DFT results

Hg3Fe5Ge2 (space group Cmcm) was studied in PBE, where its cell volume V (Z = 4) equals 644.8 Å³ and its volume per atom equals 16.12 Å³.
Within r²SCAN, ScLuO3 (space group P63cm) is found to have a cell volume V (Z = 6) of 387.3 Å³ and a volume per atom of 12.91 Å³.
CuSrF4 (space group I4/mcm) was studied in r²SCAN, where its cell volume V (24 atoms) equals 339.3 Å³.
TiRuFeGe (space group F-43m) was studied in vdW-DF2, where its cell volume V (Z = 4) equals 225.0 Å³.
In3Mg8 (space group C2/m) was studied in r²SCAN, where its cell volume V equals 493.2 Å³ and its number of atoms in the cell equals 22.
ZnSnAs2 (space group R3m) was studied in PBEsol, where its cell volume V (hexagonal axes) equals 300.1 Å³ and its number of atoms in the cell equals 12.
Within r²SCAN, YNb3Se6 (space group P63/mcm) is found to have a cell volume V (20 atoms) of 458.0 Å³ and a volume per atom of 22.90 Å³.
V2HfO6 (space group Pbcn) was studied in HSEsol, where its cell volume V (36 atoms) equals 355.7 Å³.